Simulation summary

| compound | symmetry | theory | minimum optical phonon frequency ω_min at the Γ point (imaginary modes negative) [cm-1] | electron-phonon coupling parameter | electronic mean free path ℓ at 300 K [nm] |
|---|---|---|---|---|---|
| LuPt | Cmcm | r2SCAN | 77.80 | 0.353 | 8.310 |